DFT results

compound; symmetry; method; result
cubic InSb(110)/orthorhombic KAuO₂(011) junction; -; r²SCAN+rVV10; "work of interfacial separation 0.53 J m-2; shortest nearest-neighbor distance across the interface 2.40 Å; interface dipole potential 1.07 eV"
AgHfTeO₆; C2/c; DFT (r2SCAN); average volume per atom 13.3 Å³/atom